First-principles data

ceria (CeO2) (space group Fm-3m) was studied in DFT (PBEsol) (remark: doubtful), where its conduction-band effective mass equals 3.15 m_e.

Within PET-OMat-S+D3(BJ) (machine-learned potential), a freestanding sheet of BiSbTe₃ (space group R3m, rhombohedral) (2 layers) is found to have an energy of cleavage of 0.40 J m-2.

Within r2SCAN, GaAs, doped with 10^19.7 cm⁻³ Zn, grown at 550 °C with anion share 1 (remark: in holes, at the solubility limit) is found to have a log10 doping limit (cm⁻³) of 19.77.

Within G₀W₀@r2SCAN (with r2SCAN's spin-orbit coupling added), Cs2S (space group Fm-3m) is found to have a minimum vertical band gap from one-shot GW with spin-orbit coupling of 4.23 eV and a lowest direct bandgap relative to the fundamental bandgap (one-shot GW with spin-orbit interaction) of 0.63 eV.

Within r2SCAN meta-GGA, NaMoF4 (space group P21/c) is found to have a maximum on-site magnetic moment of 1.62 Bohr magnetons, a μ_0M_s of 0.00 T and an E(lowest non-FM order) − E(FM) of -11 meV per magnetic atom.

Within DFT-LDA, TiAgGa₂ (space group P4/mmm, tetragonal) is found to have an electronic density of states near the Fermi level (within about 0.2 eV) of 0.430 states/eV per atom and an average electron speed at the Fermi level of 4.892 10⁵ m/s.

Within DFT (PBEsol), SiTaC₂ (space group R3̄m, rhombohedral) is found to have a product of resistivity and electron mean free path, averaged over directions of 10.57 10⁻¹⁶ Ω m², a basal-plane ρλ of 11.74 10⁻¹⁶ Ω m², a (ρλ)_c of 8.812 10⁻¹⁶ Ω m², a VRH Poisson's ratio of 0.241, a longitudinal wave speed cL in a polycrystal of 7.335 km s⁻¹ and an aggregate shear-wave velocity VS of 4.287 km s⁻¹.

Within DFT (PBE), TaV₂B₆ (space group P6/mmm, hexagonal) is found to have a D_calc of 7.72 g cm⁻³, a cohesive energy of 6.98 eV per atom and a Fermi-level density of states of 0.38 per eV per atom.